Calculated properties

LDA run on 2H-WTe2 in P63/mmc finished: unit cell volume = 143.5 Å³, number of atoms in the cell = 6
PBE run on ZnSO4 in F-43m finished: unit cell volume = 485.5 Å³, number of atoms in the cell = 24
r2SCAN+rVV10 run on Ta2O5 in Cmmm finished: unit cell volume (Z = 6) = 681.2 Å³
PBE run on SnHfSr2O6 in P4/mmm finished: unit cell volume = 141.8 Å³, number of formula units Z = 1
r2SCAN run on Co4Sc3Si4 in Immm finished: unit cell volume = 305.1 Å³, number of formula units Z = 2
LAK run on PbSnSb2O4Cl2 in Amm2 finished: unit cell volume (Z = 2) = 391.1 Å³
PET-OMAD-S (machine-learned potential) run on L12 ScAl3 in Pm-3m finished: unit cell volume = 67.45 Å³, number of formula units Z = 1
r2SCAN run on Cd6Nd2S9 in P31m finished: unit cell volume = 900.0 Å³, number of atoms in the cell = 34
PBE run on NiIrGeSi in Pm finished: unit cell volume = 114.2 Å³, number of formula units Z = 2
LDA run on ZrIn2Cl6 in P-31m finished: unit cell volume = 256.3 Å³, number of atoms in the cell = 9
TM run on Sc3IrIn2Al3 in P-62m finished: unit cell volume (Z = 1) = 172.1 Å³
TM run on MgSrNI in P-3m1 finished: unit cell volume = 173.3 Å³, number of formula units Z = 2